Calculated properties

We ran derived from the RPA on the spins' coupling (on r²SCAN+U's orbitals) on ZnMnTi2O6 (R3) (remark: too small to rank the orders) and found that its ΔE_RPA = E(FM) − E(lowest antiparallel order) is 2.8 meV per magnetic atom.